Calculated properties

When tetragonal Fe3GeMn2 [I4_1/amd] is calculated with r2SCAN, the volume of the conventional unit cell (24 atoms) is 296.6 Å³.